## calcium aluminum fluoride (Ca2AlF7) (Pnma)
r2SCAN results
highest phonon frequency: 705 cm-1
highest longitudinal phonon frequency at gamma: 705 cm-1

## (100) ScH2Br surface (P21/c)
r2SCAN results
surface energy: 0.02 J/m2

## CdSnF6 (R-3), Cd vacancy
r2SCAN with HSE06 band edges results
remark: further charges may be stable
unpaired electrons (charge -1): 1
unpaired electrons (charge -2): 0.00

## amorphous Si56C44 at 2.342 g/cm³
r2SCAN+rVV10 results
remark: a learned potential made the glass
Young's modulus: 165.761 GPa
mean bond length: 1.981 Å
formation energy: 0.328 eV/atom
pressure: -8.343 GPa

## KTlHfTiTe4 (P2/m), j: 0.1, double counting: fixed, bands: r2scan, kelvin: 600
r2SCAN+DMFT at 600 K with J = 0.1 eV and a fixed double counting results
magnetic ions' share of the states at the poorer edge of the gap by DMFT, taken as 0 if there is no gap or a wide band sets it: 0.00 %

## intermetallic LaCoSn2Bi (P4/mmm)
r2SCAN+rVV10 results
field gradient Vzz (La): 11.6 ×10²¹ V/m²
field gradient's asymmetry (La): 0.00
quadrupole coupling size (La): 57.7 MHz
highest NQR line (La): 12.4 MHz
field gradient Vzz (Co): 8.08 ×10²¹ V/m²
field gradient's asymmetry (Co): 0.00

## intermetallic Pd3In2Bi2 (R-3m)
r2SCAN+rVV10 results
mean Bader charge (Pd): -0.58 e
mean Bader charge (In): 0.63 e
mean Bader charge (Bi): 0.24 e

## intermetallic TaNi8Rh6 (P-1)
r2SCAN results
magnetisation: 0.54 T
spin polarisation at Fermi level: -48 %